Simulation summary

Compound, Symmetry, Method, Result
BaMgBeTe3, Cmcm, DFT (r2SCAN), total magnetic moment 0.00 μB per formula unit
Mg₂IrGa intermetallic, "Fm-3m, #225", DFT (r2SCAN), magnetic moment 0.00 μB per formula unit